Computed values

compound  symmetry  functional  Y 4d PDOS per atom integrated over occupied states  occupied Y 4d band center relative to the Fermi level [eV]
YBe₁₃  Fm3̄c  r2SCAN meta-GGA  2.0  -2.49